Calculated properties

r2SCAN+U gives rhombohedral LiVF6 (space group R-3, No. 148) a ρ_calc of 2.97 g/cm³. DFT (r2SCAN) predicts that orthorhombic ZrMn2Fe4Al6 (space group Immm, No. 71) has a ρ_calc of 5.35 g/cm³, a cohesive energy of 4.37 eV per atom and a DOS at EF of 0.445 per eV per atom. DFT (r2SCAN) predicts that BaPd5Pb3 (space group Cmcm) has a ρ_calc of 10.37 g/cm³, a decomposition energy (negative if stable) of 48 meV/atom, a cohesive energy of 3.87 eV per atom and a DOS at EF of 0.42 per eV per atom. DFT (r2SCAN) predicts that TiP-type ZrAs has a ρ_calc of 6.73 g/cm³, a decomposition energy (negative if stable) of -221 meV/atom, a cohesive energy of 5.61 eV per atom and a DOS at EF of 0.34 per eV per atom. r2SCAN+rVV10 predicts that CdAl2GeAs4 (space group I-42m) has a ρ_calc of 4.72 g/cm³, a decomposition energy (negative if stable) of 8 meV/atom and a cohesive energy of 3.50 eV per atom. r2SCAN+rVV10 predicts that monoclinic HgNi(CN)2 (space group C2, No. 5) has a ρ_calc of 6.05 g/cm³ and a cohesive energy of 4.67 eV per atom. r2SCAN+D4 gives triclinic HgC4F6 (space group P-1, No. 2) a ρ_calc of 3.92 g/cm³ and a decomposition energy (negative if stable) of 524 meV/atom. r2SCAN+rVV10 predicts that tetragonal BaMnSbF (space group P4/nmm, No. 129) has a ρ_calc of 5.72 g/cm³, a decomposition energy (negative if stable) of -54 meV/atom and a cohesive energy of 4.44 eV per atom. r2SCAN+rVV10 gives tetragonal PbSn2SeS2 (space group I4/mmm, No. 139) a ρ_calc of 6.28 g/cm³, a decomposition energy (negative if stable) of 81 meV/atom, a cohesive energy of 3.64 eV per atom and a DOS at EF of 0.01 per eV per atom. r2SCAN+rVV10 gives hexagonal Rh2HgTe (space group P-6m2, No. 187) a ρ_calc of 11.56 g/cm³, a decomposition energy (negative if stable) of 108 meV/atom, a cohesive energy of 3.84 eV per atom and a DOS at EF of 0.55 per eV per atom. DFT-PBE predicts that tetragonal BeP2N4 (space group I-42d, No. 122) has a ρ_calc of 3.47 g/cm³, a decomposition energy (negative if stable) of 127 meV/atom and a cohesive energy of 5.08 eV per atom. DFT (r2SCAN) predicts that tetragonal Hf3NiH4 (space group P4/mmm, No. 123) has a ρ_calc of 11.83 g/cm³, a decomposition energy (negative if stable) of 39 meV/atom, a cohesive energy of 4.62 eV per atom and a DOS at EF of 0.53 per eV per atom.